First-principles data

MgZr3Pd4 [I4/mmm] by r2SCAN => density ρ 8.38 g cm⁻³
Zn2Si2SbAs3 [C2] by r2SCAN => density ρ 4.84 g cm⁻³, formation energy with respect to competing phases 32 meV per atom, cohesion energy 3.12 eV per atom
MgIrAs [C2/m] by r²SCAN+rVV10 => density ρ 9.35 g cm⁻³, formation energy with respect to competing phases 178 meV per atom, cohesion energy 4.53 eV per atom, DOS at the Fermi level 0.35 per eV per atom
InTa3N6 [R3] by r2SCAN => density ρ 10.32 g cm⁻³, formation energy with respect to competing phases 106 meV per atom, cohesion energy 6.43 eV per atom
CoNi6Cu2 [P-6m2] by r2SCAN => density ρ 9.16 g cm⁻³
glassy boron zinc silicon oxide (B₀.₄₂Zn₀.₄Si₀.₁₈O₁.₃₉) by r²SCAN+rVV10 (remark: a learned potential made the glass) => density ρ 3.48 g cm⁻³
MgFe₄ [I4/m] by r2SCAN => density ρ 6.28 g cm⁻³, formation energy with respect to competing phases 152 meV per atom, cohesion energy 3.92 eV per atom, DOS at the Fermi level 0.71 per eV per atom
Ra₂MoO₄ [Pnma] by r²SCAN+U => density ρ 7.43 g cm⁻³, formation energy with respect to competing phases 125 meV per atom
Sr6SnSiNF [F-43m] by r2SCAN => density ρ 4.261 g cm⁻³, mean nearest-neighbor separation 2.748 angstrom, unit-cell edge length a 10.32 angstrom, mean bond length between the Sr site and its 2 nearest neighbours 2.581 angstrom
glassy indium tungsten zinc oxide (In₀.₇W₀.₁₆Zn₀.₁₄O₁.₆₇) by r²SCAN+rVV10 (remark: a learned potential made the glass) => density ρ 6.857 g cm⁻³, elastic modulus 95.516 GPa, mean cation coordination number 5.522, mean nearest-neighbour bond distance 2.097 angstrom, E_form -1.873 eV per atom
γ-copper(I) chloride by r2SCAN => density ρ 4.28 g cm⁻³, cohesion energy 3.15 eV per atom; vs experiment: density 4.136 g/cm³ (zincblende), cohesive energy 142.7 kcal/mol
MnCu₃As₂ [Pmma] by r2SCAN => density ρ 7.10 g cm⁻³, cohesion energy 3.42 eV per atom, DOS at the Fermi level 0.283 per eV per atom
glassy Se-Sb (17 at.% Sb, balance Se) by a learned potential (remark: the network and its density may be an artifact of the potential) => density ρ 4.635 g cm⁻³, number density 32.367 atoms/nm³
melt-quenched amorphous Co₉Zr by r2SCAN (remark: a learned potential made the glass) => density ρ 8.598 g cm⁻³, E_form 0.019 eV per atom
Te2S [P21] by r²SCAN+rVV10 => density ρ 5.20 g cm⁻³, cohesion energy 2.66 eV per atom
Y₂Ni₄InGa₃ [P4̄m2] by r2SCAN => density ρ 7.30 g cm⁻³
MgAl₆O₁₀ [Cm] by r²SCAN0 => density ρ 3.70 g cm⁻³, formation energy with respect to competing phases 42 meV per atom
Ti₄VAu₃ [P4/mmm] by r2SCAN => density ρ 10.4 g cm⁻³
Rb₂CuPd₂S₄ [Pm] by r²SCAN+rVV10 => density ρ 4.47 g cm⁻³, cohesion energy 3.78 eV per atom
NaAgGa₂O₄ [P2₁] by r2SCAN => density ρ 5.19 g cm⁻³, formation energy with respect to competing phases 43 meV per atom, cohesion energy 4.32 eV per atom
Zn₅As₂S₁₀ [C222] by r2SCAN => density ρ 3.60 g cm⁻³, formation energy with respect to competing phases 103 meV per atom, cohesion energy 3.03 eV per atom
U₂SbTe [R3̄m] by r²SCAN+rVV10 => density ρ 9.84 g cm⁻³, formation energy with respect to competing phases 10 meV per atom, cohesion energy 5.11 eV per atom, DOS at the Fermi level 0.70 per eV per atom
InHfTe [P4/nmm] by r2SCAN => density ρ 9.77 g cm⁻³, formation energy with respect to competing phases 105 meV per atom, cohesion energy 4.20 eV per atom, DOS at the Fermi level 0.50 per eV per atom
TiTaMn₂ [Fm3̄m] by r2SCAN => density ρ 10.32 g cm⁻³, formation energy with respect to competing phases 4 meV per atom, cohesion energy 4.90 eV per atom, DOS at the Fermi level 0.51 per eV per atom